AlO4Ta (space group P-4m2)
functional: MACE-MPA-0 (machine-learned potential)
cell volume: 61.09 Å³
number of atoms in the cell: 6
volume per atom: 10.18 Å³